When C12H10CoN2O6 [C2/c] is calculated with r2SCAN+rVV10, the energy above hull is 179 meV/atom, the cohesive energy is 5.21 eV/atom and the density is 2.04 g/cm³.
We ran r2SCAN+U on monoclinic Sr2CrO4 [P2_1/c] and found that its energy above hull is 5 meV/atom and its density is 4.62 g/cm³.